Q: What does r2SCAN+rVV10 with HSE06 band edges give for rock-salt SrTe?
A: The p-type Fermi-level pinning energy relative to the valence band maximum is -0.57 eV and the depth of the n-type pinning level below EC is -1.42 eV.

Task: estimate the r2SCAN with HSE06 band edges result for LuNbO4 (space group P2/c) (remark: only lower bounds).
Answer: p-type Fermi-level pinning energy relative to the valence band maximum 1.22 eV

Q: What does r2SCAN+rVV10 with HSE06 band edges give for BaGa2As2 (space group P2_1/c)?
A: The p-type Fermi-level pinning energy relative to the valence band maximum is -0.47 eV and the depth of the n-type pinning level below EC is 0.20 eV.

Q: What does r2SCAN with HSE06 band edges give for Cu2InGaS4 (space group I-4)?
A: The p-type Fermi-level pinning energy relative to the valence band maximum is -0.17 eV and the depth of the n-type pinning level below EC is 0.20 eV.

Task: estimate the r2SCAN+rVV10 with HSE06 band edges result for AgCdInS3 (space group Cm).
Answer: p-type Fermi-level pinning energy relative to the valence band maximum 0.35 eV and depth of the n-type pinning level below EC 0.17 eV